With r2SCAN+rVV10, we obtain for BrHMnO (#12) a total magnetic moment of 0.00 μB per formula unit. With DFT (r2SCAN), we obtain for Cd4NaPt2Sc (#123) a magnetic moment of 0.00 μB per formula unit. With DFT (r2SCAN), we obtain for Ba2La2NiAs4 (P2/m) a magnetic moment of 0.00 μB/formula unit. Calculations on GdNi2B2 (I4/mmm) with DFT (r2SCAN) yield a net moment per formula unit of 7.97 μB.